Computed values

Crystal; Functional; Shortest distance across [Å]; Interface dipole [eV]
Cmcm CrB (021) deposited on Pbcn CaNb2O6 (110); r2SCAN+rVV10; 1.37; 1.52